Computed values

[the Boltzmann equation for a metal (on r²SCAN's electron-phonon coupling, with PBEsol's spin-orbit correction)] Th2Hg3Sn3 (Pmmm, no. 47): electronic mean free path ℓ at T = 300 K from r²SCAN, with any spin–orbit coupling correction included = 5.1 nm, r2SCAN electron-phonon resistivity at 300 K, SOC-corrected where applicable = 35.14 micro-ohm cm, r2SCAN resistivity of a square wire of width 8 nm at 300 K, including any spin-orbit correction = 48.4 micro-ohm cm, Drude transport lifetime τtr at T = 300 K = 6.25 fs, maximum-to-minimum directional resistivity ratio from r2SCAN with any spin-orbit coupling correction = 1.20, r2SCAN electron-phonon resistivity at 300 K in the lowest-resistivity direction, including any SOC correction = 32.62 micro-ohm cm